- Si₃C (space group No. 187), (112̄0) face, 8.5 Å thick film: HSE surface electron affinity (EA) 4.51 eV
- MnSbS₂Cl (space group No. 62), (010) face, 7.5 Å thick film: HSE (remark: not the ground state) surface electron affinity (EA) 3.64 eV
- lanthanum oxysulphate (space group No. 15), (201̄) face, 2 O termination above O, from the bulk band edges: HSE surface electron affinity (EA) 0.45 eV
- C₂H₁₀Ga₂Ge₄N₂O₁₂ (space group No. 2), (1̄11) face, Ga termination above O, from the bulk band edges: r2SCAN+rVV10 surface electron affinity (EA) 3.59 eV
- Cu2MoO5 (space group C2/m), (10-1) surface, ending in O over O, from the bulk band edges: r²SCAN surface electron affinity (EA) 5.80 eV
- BiAs₃Se₆ (space group No. 11), (010) face, 3.8 Å thick film: HSE surface electron affinity (EA) 3.68 eV
- In2Se5 (space group Cc), (010) surface, ending in Se over Se and Se, from the bulk band edges: HSE surface electron affinity (EA) 3.83 eV
- MgSn₂F₆ (space group No. 14), (011) face, F termination above F and Sn, from the bulk band edges: r²SCAN surface electron affinity (EA) 1.92 eV
- Sr₃La₄O₉ (space group No. 9), (201) face, La termination above 2 O and LaO, from the bulk band edges: r²SCAN surface electron affinity (EA) -0.40 eV
- diamond-cubic germanium (space group No. 227), (100) face, Ge termination above Ge, from the bulk band edges: r²SCAN surface electron affinity (EA) 4.21 eV [experiment: Ge (diamond, Fd-3m): surface electron affinity = 4.13 eV (298 K)]
- Mg₄VO₅ (space group No. 87), (110) face, MgO termination above MgO and VO, from the bulk band edges: r2SCAN+U surface electron affinity (EA) 0.24 eV
- Te₂As₂S, nanosheet, bilayer, one layer rotated by 180°, Te directly above S: v2-sregTM electron affinity (EA) 3.96 eV